| crystal | symmetry | method | result |
|---|---|---|---|
| Ga3AlP4 | P-43m | r²SCAN shifted to the HSE06 gap | n_∞ 2.92; clamped-ion dielectric permittivity ε(∞) 8.50; refractive index at 589 nm 3.17; direct absorption edge (α = 1 μm⁻¹) 2.77 eV; computed absorption edge offset above E_g 0.48 eV; direct absorption edge (α = 10 μm⁻¹) 3.56 eV |
| Na2PbPa2O7 | Imm2 | r²SCAN shifted to the HSE06 gap | n_∞ 1.97; clamped-ion dielectric permittivity ε(∞) 3.88; refractive index at 589 nm 2.02; static electronic birefringence 0.052; birefringence value (Δn) at λ = 589 nm 0.052; Abbe value 30 |
| Ca2As3 | P2/c | r²SCAN shifted to the HSE06 gap | n_∞ 3.73; clamped-ion dielectric permittivity ε(∞) 13.9; refractive index at 589 nm 3.78; static electronic birefringence 0.338; birefringence value (Δn) at λ = 589 nm 0.566; direct absorption edge (α = 1 μm⁻¹) 1.06 eV |
| KFeGaF6 | C2/c | r²SCAN+U shifted to the HSE06 gap | n_∞ 1.41; clamped-ion dielectric permittivity ε(∞) 2.00; refractive index at 589 nm 1.42; static electronic birefringence 0.009; birefringence value (Δn) at λ = 589 nm 0.009; Abbe value 79 |
| RbKAg2Br4 | I222 | r²SCAN+rVV10 shifted to the HSE06 gap | n_∞ 1.88; clamped-ion dielectric permittivity ε(∞) 3.54; refractive index at 589 nm 1.95; static electronic birefringence 0.114; birefringence value (Δn) at λ = 589 nm 0.126; Abbe value 16 |
| Lu(OH)3 | R-3 | r²SCAN shifted to the HSE06 gap | n_∞ 1.65; clamped-ion dielectric permittivity ε(∞) 2.73; refractive index at 589 nm 1.67; static electronic birefringence 0.002; birefringence value (Δn) at λ = 589 nm 0.002; Abbe value 68 |
| Cs2RbHoF6 | P21/c | r²SCAN shifted to the HSE06 gap | n_∞ 1.47; clamped-ion dielectric permittivity ε(∞) 2.15; refractive index at 589 nm 1.47; static electronic birefringence 0.001; birefringence value (Δn) at λ = 589 nm 0.001; Abbe value 89 |
| CsLaCdBr6 | P-31c | r²SCAN+rVV10 shifted to the HSE06 gap | n_∞ 1.76; clamped-ion dielectric permittivity ε(∞) 3.09; refractive index at 589 nm 1.80; static electronic birefringence 0.017; birefringence value (Δn) at λ = 589 nm 0.021; Abbe value 27 |
| RbAgZnTe2 | Cmme | r²SCAN+rVV10 shifted to the HSE06 gap | n_∞ 2.46; clamped-ion dielectric permittivity ε(∞) 6.07; refractive index at 589 nm 2.69; static electronic birefringence 0.110; birefringence value (Δn) at λ = 589 nm 0.166; direct absorption edge (α = 1 μm⁻¹) 2.66 eV |
| Ra2OCl2 | Ibam | r²SCAN+rVV10 shifted to the HSE06 gap | n_∞ 1.77; clamped-ion dielectric permittivity ε(∞) 3.12; refractive index at 589 nm 1.79; static electronic birefringence 0.017; birefringence value (Δn) at λ = 589 nm 0.018; Abbe value 40 |
| CaHfCl6 | P-31c | r²SCAN+rVV10 shifted to the HSE06 gap | n_∞ 1.77; clamped-ion dielectric permittivity ε(∞) 3.14; refractive index at 589 nm 1.81; static electronic birefringence 0.015; birefringence value (Δn) at λ = 589 nm 0.016; Abbe value 33 |
| LiLa2TcO6 | P21/c | r²SCAN shifted to the HSE06 gap | n_∞ 2.52; clamped-ion dielectric permittivity ε(∞) 6.35; refractive index at 589 nm 1.06; static electronic birefringence 0.238; birefringence value (Δn) at λ = 589 nm 1.097; direct absorption edge (α = 1 μm⁻¹) 1.52 eV |
| Ag2P3 | C2/m | r²SCAN shifted to the HSE06 gap | n_∞ 3.42; clamped-ion dielectric permittivity ε(∞) 11.7; refractive index at 589 nm 4.24; static electronic birefringence 0.330; birefringence value (Δn) at λ = 589 nm 0.594; direct absorption edge (α = 1 μm⁻¹) 1.61 eV |
| Ba3SrRe2N6 | P-3m1 | r²SCAN shifted to the HSE06 gap | n_∞ 2.25; clamped-ion dielectric permittivity ε(∞) 5.08; refractive index at 589 nm 2.36; static electronic birefringence 0.093; birefringence value (Δn) at λ = 589 nm 0.071; Abbe value 15 |
| Na2CuVF7 | Pnma | r²SCAN+U shifted to the HSE06 gap | n_∞ 1.50; clamped-ion dielectric permittivity ε(∞) 2.26; refractive index at 589 nm 1.54; static electronic birefringence 0.059; birefringence value (Δn) at λ = 589 nm 0.076; Abbe value 14 |
| C26H28Cl2CuN4O8 | P-1 | r²SCAN+rVV10 shifted to the HSE06 gap | n_∞ 1.72; clamped-ion dielectric permittivity ε(∞) 2.97; refractive index at 589 nm 1.75; static electronic birefringence 0.240; birefringence value (Δn) at λ = 589 nm 0.264; Abbe value 31 |